First-principles data

Task: estimate the r2SCAN+rVV10 result for Cr3MoSe8 (Pm) (at 600 K).
Answer: median group velocity v_g of the heat carriers in the direction of maximum thermal conductivity 2.3 km/s and median phonon scattering time for heat-carrying modes in the direction of best heat conduction 12 ps

Q: What does DFT-HSE06 give for substitutional Al on the Ge site in olivine-type Ca2GeO4 (remark: further charges may be stable)?
A: The 300 K emission peak width (FWHM) for capture of a CBM electron by the 0 charge state is 0.78 eV.